Simulation summary

Q: What does HSE06+BSE give for cristobalite-type boron phosphate (at 8 GPa)?
A: The E_b (lowest direct exciton) is 1.467 eV, the lowest dipole-allowed exciton energy is 9.007 eV and the index of refraction at 589 nm (excitons included) is 1.688.
In experiments on BPO4 (high-cristobalite type, I-4) at ambient pressure, the refractive index is 1.597 (at 589 nm, mean index).

Q: What does HSE06+BSE give for La₂MoO₆ (space group #121) (at 3 GPa) (remark: doubtful)?
A: The E_b (lowest direct exciton) is 1.289 eV.